Calculated properties

r²SCAN predicts that intermetallic YCdGa in P-6m2 has a unit-cell volume of 66.81 Å³, a number of formula units Z of 1 and a volume per atom of 22.27 Å³. MACE-MPA-0+D3(BJ) (machine-learned potential) predicts that the sodium cadmium gallium selenide NaCd2GaSe4 in Pmn2_1 has a unit-cell volume of 445.5 Å³ and a number of atoms in the cell of 16. GGA-PBE gives A15 Nb3Al in Pm-3n a unit-cell volume of 140.2 Å³ and a number of atoms in the cell of 8. r²SCAN gives Cd3P2 in Ia-3 a unit-cell volume (80 atoms) of 1897 Å³. GFN1-xTB (tight binding) gives CSi3 in P3m1 a unit-cell volume (4 atoms) of 65.14 Å³. r²SCAN gives the strontium yttrium scandium telluride SrYScTe4 in Pnma a unit-cell volume of 921.2 Å³ and a number of formula units Z of 4. MACE-MPA-0 (machine-learned potential) gives the scandium cobalt gallium germanide Sc2CoGaGe in C2/m a unit-cell volume (20 atoms) of 344.1 Å³ and a volume per atom of 17.20 Å³. GGA-PBEsol predicts that Pb3Zn2S4Se in R3m has a unit-cell volume (hexagonal axes) of 662.0 Å³ and a number of formula units Z of 3. r2SCAN+D4 gives the cadmium zinc telluride CdZn4Te5 in Cm a unit-cell volume of 588.2 Å³ and a number of formula units Z of 2. GGA-PBEsol predicts that the hafnium tantalum boride HfTaB4 in Immm has a unit-cell volume of 112.1 Å³ and a number of formula units Z of 2. r²SCAN gives bcc elemental chromium a unit-cell volume of 22.40 Å³ and a number of atoms in the cell of 2. MACE-MPA-0 (machine-learned potential) gives molybdenum(IV) telluride in Pnnm a unit-cell volume of 141.0 Å³, a number of atoms in the cell of 6 and a volume per atom of 23.50 Å³. r²SCAN gives the zinc vanadium oxide ZnVO3 in Cmcm a unit-cell volume of 278.0 Å³, a number of formula units Z of 4 and a volume per atom of 13.90 Å³. PET-OMat-S (machine-learned potential) predicts that intermetallic RhAg2Zn4 in I4/mmm has a unit-cell volume (Z = 2) of 232.9 Å³. r2SCAN+rVV10 gives intermetallic SrPd2Bi2 in P2_1/m a unit-cell volume (10 atoms) of 251.2 Å³. HSE gives intermetallic AlTiZnGa in Pmmm a unit-cell volume (Z = 1) of 60.16 Å³ and a volume per atom of 15.04 Å³. SevenNet-0 (machine-learned potential) predicts that NiCuCl6 in R-3 has a unit-cell volume (hexagonal axes, 24 atoms) of 516.6 Å³. SevenNet-0 (machine-learned potential) gives YTaBi2O8 in Imm2 a unit-cell volume (Z = 4) of 707.5 Å³. vdW-DF-cx gives the tungsten rhenium oxide WReO6 in P4/mmm a unit-cell volume (8 atoms) of 108.3 Å³. GFN1-xTB (tight binding) predicts that the lead cadmium telluride Pb3CdTe4 in R-3m has a unit-cell volume (hexagonal axes) of 715.3 Å³ and a number of formula units Z of 3. r²SCAN predicts that Mg14AlCr3O6(CO3)14 in R3 has a unit-cell volume (hexagonal axes) of 2249 Å³, a number of formula units Z of 3 and a volume per atom of 9.370 Å³. GGA-PBEsol predicts that GaCuOS in R-3m has a unit-cell volume (hexagonal axes) of 304.7 Å³ and a number of formula units Z of 6. r²SCAN gives Ge6SSe3Te2 in Pmm2 a unit-cell volume of 295.2 Å³, a number of formula units Z of 1 and a volume per atom of 24.60 Å³. SevenNet-l3i5 (machine-learned potential) predicts that TaNi7 in P-6m2 has a unit-cell volume (8 atoms) of 91.97 Å³.